Formula; Method; Remark; Result
Zn0.8125Cd0.0625Mg0.125Te/GaSb interface (substrate: GaSb(110)); HSE06 + spin-orbit coupling; this method failed a lab check: barrier for electrons; electron barrier from the first layer into the second -0.541 eV
GaSb/HgMgSe (Hg content 12.5%) interface (substrate: GaSb(110)); HSE06 + spin-orbit coupling; this method failed a lab check: barrier for electrons; electron barrier from the first layer into the second -0.217 eV
Al0.0625Ga0.9375As0.5Sb0.5/In0.9375Al0.0625As on InP(001); HSE06 + spin-orbit coupling; -; "electron barrier from the first layer into the second -0.619 eV; hole barrier from the first layer into the second 0.260 eV; computed first layer's gap 0.824 eV; computed second layer's gap 0.465 eV"
NaNbO3/LaScO3 interface (substrate: KNbO3(001)); a dielectric-dependent hybrid + spin-orbit coupling; this method failed a lab check: barrier for electrons; electron barrier from the first layer into the second 3.037 eV